According to PBEsol, HfVSe4 (P21/c) (remark: another spin order may be lower) has a total spin moment of 1.04 μB per formula unit.

According to r2SCAN, MgAg₃In₃ (R3m) has a total spin moment of 0.00 μB per formula unit.

According to r2SCAN, hexagonal ErGaO₃ (remark: 4f moments left out) has a net moment of 0.00 μB/formula unit.

At the r2SCAN level, BaTi₂Nb₂O₆ (I4/mmm) shows a total spin moment of 0.00 μB/formula unit.

According to r2SCAN+U, AlV₇O₁₆ (C2/c) (remark: the magnetic order is undecided) has a magnetic moment of 0.00 μB per formula unit.

At the r2SCAN+D4 level, ScOF (Pmmn) shows a magnetic moment of 0.00 μB per formula unit.

According to r2SCAN+U, CuMg₄Ni₃O₈ (C2/m) has a net moment m per formula unit of 7.00 μB.

According to r2SCAN+rVV10, C₂₄H₂₀FeN₁₀O₂ (P1̄) has a total spin moment of 0.00 μB/formula unit.

At the r2SCAN+rVV10 level, Cu₂GeTe₂Se (Imm2) shows a net moment of 0.00 μB/formula unit.

At the r2SCAN+rVV10 level, C10H12Br4CuN2 (C2/c) shows a magnetic moment of 1.00 μB/formula unit.

According to r2SCAN, YNb2Fe2 (I4/mmm) has a total spin moment of 0.00 μB per formula unit.

At the r2SCAN level, CrSnS₂ (R3̄m) shows a magnetic moment of 0.00 μB/formula unit.

According to HSE06, Sr₂TiMnSe₆ (P3̄m1) (remark: another spin order may be lower) has a net magnetic moment of 3.06 μB per formula unit.

According to PBEsol, Cr₃Co₆In₂Ga (Immm) (remark: another spin order may be lower) has a magnetic moment per formula unit of 9.18 μB.

According to PBE+SOC, CdMnTe₂ (I4̄2d) (remark: not the ground state) has a total magnetization of 4.99 μB per formula unit.

At the r2SCAN+U+rVV10 level, Co(O₂)F₄ (P1̄) shows a total spin moment of 0.00 μB per formula unit.

At the r2SCAN level, SrCaO₂ (Pnma) shows a magnetic moment of 0.00 μB/formula unit.

According to r2SCAN, PtFe₃Mn₄O₁₂ (P1̄) (remark: another spin order may be lower) has a total magnetic moment per formula unit of 2.0 μB.

According to r2SCAN+D4, NdSiC6 (P6/mmm) (remark: 4f moments left out) has a net magnetic moment of 0.00 μB/formula unit.

According to r2SCAN, Ba2Ge2Se5 (Pnma) has a magnetic moment of 0.00 μB per formula unit.

At the optB86b-vdW level, CoPd (R-3m) shows a magnetic moment of 2.18 μB per formula unit.

According to r2SCAN, Fe₂Pt₂Cu₃ (C2/m) has a total spin moment per formula unit of 6.87 μB.

At the r2SCAN+rVV10 level, Ba₁₅SrTi₁₆O₄₈ (Cm) shows a total spin moment of 0.00 μB/formula unit.

At the r2SCAN level, Rb₃Mn₄F₁₂ (Im3̄m) shows a total magnetic moment of 19.0 μB/formula unit.

At the r2SCAN+rVV10 level, AgIn₂I₃ (R3̄) shows a magnetic moment of 0.00 μB/formula unit.

At the PBE level, La₂TmMg (P4/mmm) (remark: 4f moments left out) shows a total magnetic moment of 0.00 μB/formula unit.

At the r2SCAN+rVV10 level, antiperovskite Ni₃ZnC shows a net moment per formula unit of 0.00 μB.

At the r2SCAN level, Pb2TeO5 (C2/c) shows a total spin moment per formula unit of 0.00 μB.

According to r2SCAN, Cr₃Pt₅ (Cmmm) has a total spin moment of 3.18 μB per formula unit.

According to r2SCAN, TiW2Os3N2 (P-3m1) has a total magnetization of 0.00 μB per formula unit.

According to r2SCAN, Ca₃RhN₃ (P6₃/m) has a total magnetic moment of 0.00 μB per formula unit.

According to r2SCAN, Cs₂HfSe₃ (Cmcm) has a net magnetic moment of 0.00 μB per formula unit.